Formula  Symmetry  Functional  Refractive index at 589 nm (at 36° from c)  Refractive index at 589 nm (along b)  Refractive index at 589 nm (at 38° from a)
LiSrGaN2  C2/m  r²SCAN shifted to the HSE06 gap  2.37  2.38  2.39